First-principles data

## Sc5SiTe4 in I4/m
vdW-DF3-opt1 results
remark: doubtful: it includes the strain energy of another functional's geometry
ΔHf: -1.14 eV atom⁻¹

## Li3Ba3BeB23 in P4mm, no. 99
r2SCAN meta-GGA results
ΔHf: -0.35 eV atom⁻¹

## AcZn2VN4 in I-42m, no. 121
r2SCAN meta-GGA results
ΔHf: -0.84 eV atom⁻¹

## Y6Au2S in P21/c, no. 14
r2SCAN meta-GGA results
ΔHf: -0.96 eV atom⁻¹

## GeTa4C4Sn in I-4, no. 82
PET-OMat-S (machine-learned potential) results
ΔHf: 0.38 eV atom⁻¹

## Ti3VAl2N2 in P3m1, no. 156
GGA-PBEsol results
ΔHf: -1.18 eV atom⁻¹

## La2Y5Hf6N15 in Cm, no. 8
r2SCAN meta-GGA results
ΔHf: -1.89 eV atom⁻¹

## SrCaNi in P21/m, no. 11
r²SCAN+rVV10 results
ΔHf: 0.02 eV atom⁻¹

## Rb2USb3O12 in R-3m, no. 166
r2SCAN meta-GGA results
ΔHf: -1.97 eV atom⁻¹

## Nb3WC2N2 in P3m1, no. 156
HSE06 hybrid DFT results
remark: doubtful: it includes the strain energy of another functional's geometry
ΔHf: -0.76 eV atom⁻¹

## BaSr8Ca4 in I4/m, no. 87
r²SCAN+SOC results
remark: doubtful: it includes the strain energy of another functional's geometry
ΔHf: 0.02 eV atom⁻¹

## Mn2CuIn3 in P4/mmm
r2SCAN meta-GGA results
ΔHf: 0.03 eV atom⁻¹

## chalcopyrite CdSnP2 in I-42d, no. 122
AM05 results
ΔHf: -0.10 eV atom⁻¹
expt.: formation enthalpy -89.8 kJ/mol, or -0.233 eV/atom

## V3Ni6Ga in P21/m, no. 11
r2SCAN meta-GGA results
ΔHf: -0.22 eV atom⁻¹

## CsKNiCl5 in Imm2, no. 44
HSE06 hybrid DFT results
ΔHf: -1.46 eV atom⁻¹

## Y2ScPd5Al2 in P4/mbm, no. 127
r2SCAN meta-GGA results
ΔHf: -0.87 eV atom⁻¹

## TiNi15Zn4 in P4/mmm
r2SCAN meta-GGA results
ΔHf: -0.18 eV atom⁻¹

## Ba(OCN)I in Pnma, no. 62
r2SCAN meta-GGA results
ΔHf: -1.54 eV atom⁻¹

## Li3Ce2TiSe6 in C2/m, no. 12
r2SCAN meta-GGA results
ΔHf: -1.72 eV atom⁻¹

## V12Al3C8 in P63/mcm, no. 193
r2SCAN meta-GGA results
ΔHf: -0.64 eV atom⁻¹

## Au2NiSn in P4/mmm, no. 123
r2SCAN meta-GGA results
ΔHf: 0.07 eV atom⁻¹

## RuTaO4 in P21212
r2SCAN meta-GGA results
ΔHf: -2.19 eV atom⁻¹

## Sr6Se3TeS2 in C2/m, no. 12
r2SCAN meta-GGA results
ΔHf: -2.33 eV atom⁻¹

## Y2BiO2 in I4/mmm
MACE-MPA-0 (machine-learned potential) results
ΔHf: -2.77 eV atom⁻¹

## BaZnOSe in P3m1, no. 156
r2SCAN meta-GGA results
ΔHf: -1.95 eV atom⁻¹

## Li4MnFe3O8 in C2/m, no. 12
r²SCAN+U results
ΔHf: -1.97 eV atom⁻¹

## Li3BiO4 in Pnma, no. 62
r2SCAN meta-GGA results
ΔHf: -1.62 eV atom⁻¹

## rock-salt PuAs
DFT-LDA results
ΔHf: -1.05 eV atom⁻¹

## Pb2SnCdSe4 in Pm, no. 6
r2SCAN meta-GGA results
ΔHf: -0.53 eV atom⁻¹

## Ag3Cu in P4/nmm
HSE06 hybrid DFT results
remark: doubtful: it includes the strain energy of another functional's geometry
ΔHf: 0.03 eV atom⁻¹

## La2FeAgC in P4/mmm, no. 123
r2SCAN meta-GGA results
ΔHf: -0.20 eV atom⁻¹

## Mg2Sn3S3Se2 in R-3m
PET-MAD-S 1.6 (machine-learned potential) results
ΔHf: -0.84 eV atom⁻¹